Calculated properties

We ran DFT (r2SCAN) on monoclinic Os2Ca2O7 (C2) and found that its E above hull is 0.0 meV atom⁻¹, its cohesive energy per atom is 5.68 eV/atom, its calculated density is 7.03 g/cc and its SOC-corrected formation energy is -2.024 eV/atom.
We ran DFT (r2SCAN) on rhombohedral VCu3SeS3 (R3m) and found that its bulk elastic modulus is 45 GPa.
When orthorhombic ZnCu2SiSe2S2 (Fmm2) (temperature: 600 K) is calculated with DFT (r2SCAN), the third- to second-order force ratio F3/F2 in percent at classical thermal displacements is 28, the percentage share of four-phonon interactions in the scattering of heat-conducting phonons is 25 and the coherence contribution to lattice thermal conductivity in percent is 7.
When the point defect H(i) in tetragonal Pt4ZrHf2Sb4 (I-42m) is calculated with r2SCAN with HSE06 band edges, the zero-phonon line for electron capture in charge state 0 is 0.93 eV and the reorganization energy for electron capture by the q = 0 defect is 1.01 eV.
We ran DFT (r2SCAN) on monoclinic Ga3PdCa2 (Cm) and found that its Vzz(Pd) is 5.57 ×10²¹ V/m², its ηQ(Pd) is 0.79, its Pd quadrupolar coupling magnitude is 88.9 MHz and its maximum palladium nuclear quadrupole resonance (NQR) frequency is 24.4 MHz.
When orthorhombic NiCaGe2 (Immm) is calculated with DFT (r2SCAN), the R at λ = 450 nm is 43 %, the R at λ = 550 nm is 46 %, the R at λ = 633 nm is 53 % and the R at λ = 650 nm is 53 %.
When the Li2S(111)/Ca4P2O(101) interface is calculated with r2SCAN+rVV10, the work of separation (WoS) is 0.661 J m⁻², the shortest distance across the interface is 2.43 Å and the interfacial dipole shift is -0.386 eV.
When the point defect La(Ba) in tetragonal InBa3Se4Br (I4/mcm) (Wyckoff site 8h, x = 0.15, y = 0.65, z = 0) is calculated with r2SCAN+rVV10 with HSE06 band edges, the no. of unpaired e⁻ (charge +1) is 0.00, the no. of unpaired e⁻ (charge 0) is 1 and the no. of unpaired e⁻ (charge -1) is 0.00.